DFT results

- SnSrO3 (space group No. 74), +1% biaxial strain parallel to (100): DFT (PBEsol) effective mass of electrons 0.34 m0
- GeSb2Te4, atomically thin sheet, uniaxial ε = -2% along the shortest lattice translation: DFT (PBEsol) effective mass of electrons 0.15 m0
- Mg2SbAs3 (space group No. 36), at 1 GPa: HSE06 hybrid DFT computed band-gap energy 1.18 eV
- VAg3Te4 (space group No. 215): r2SCAN with spin–orbit coupling E_g (r2SCAN+SOC) 0.57 eV
- CuSn (space group Cmcm), 119Sn Mössbauer spectrum: r2SCAN meta-GGA tin isomer shift referenced to SnO2 or CaSnO3 2.27 mm/s, tin quadrupole splitting Δ -0.42 mm/s, Sn-site V_zz 4.58 ×10²¹ V/m², Sn-site field-gradient asymmetry parameter 0.79
- RhPtMo2 (space group No. 123): MS2 density of states N(E) averaged over approximately E_F ± 0.2 eV 0.642 states/eV per atom, avg. Fermi velocity v_F 4.964 10⁵ m/s
- Cu3Co4 (space group No. 139), -1% [100] uniaxial strain: MEAM (force field) cell volume per atom 11.4 Å^3/atom
- Cu4Ni2La (space group No. 139): r2SCAN meta-GGA imaginary part of the interband dielectric function at 3 eV 15, imaginary part of the interband dielectric function at 5 eV 7.1
- SnNaP (space group No. 160): DD-RSH-CAM computed direct gap E_g,dir 1.804 eV
- K2SnHfSe4 (space group P2/m): r2SCAN meta-GGA frequency of the lowest Γ-point optical mode (negative values denote imaginary frequencies) 52.03 cm⁻¹
- TiVMn4 (space group P-3m1): MVS computed band-gap energy 0.00 eV
- C40 TiSi2: r2SCAN meta-GGA phonon free energy F_ph(50 K) 51 meV per atom, phonon free energy F_ph(100 K) 50 meV per atom, phonon free energy F_ph(200 K) 42 meV per atom, phonon free energy F_ph(298 K) 25 meV per atom, phonon free energy F_ph(600 K) -68 meV per atom, phonon free energy F_ph(1000 K) -248 meV per atom
- Zn2HgMgTe4 (space group No. 121): DFT (PBEsol) frequency of the lowest Γ-point optical mode (negative values denote imaginary frequencies) 35.77 cm⁻¹
- α-Al2O3 (space group R-3c), N on O's site next to a vacancy of Al: HSE06 hybrid DFT (remark: N_O–v_Al(+1) can rearrange into a lower defect; N_O–v_Al can rearrange into a lower defect) transition level ε(+1/0) measured from the VBM 2.30 eV, transition level ε(+1/0) measured down from the CBM 5.81 eV
- AlGaCa2O5 (space group No. 46), for T = 300 K: r2SCAN meta-GGA median heat-carrier MFP 36 nm, thermal-conductivity-weighted median phonon group velocity 4.2 km s⁻¹, median lifetime of heat-carrying phonons 7.9 ps
- Au5Y (space group No. 216): r2SCAN meta-GGA bulk elastic modulus 133 GPa